Computed values

compound; space group; case; functional; Fermi-referenced EB [eV]; core-level shift [eV]; core-level shift excluding final-state screening [eV]; final-state part of the XPS binding energy shift [eV]
D022 VNi3; I4/mmm; Ni 2p core level, reference: NiAl, in space group 221; DFT (r2SCAN); 852.60; -0.20; 0.10; -0.30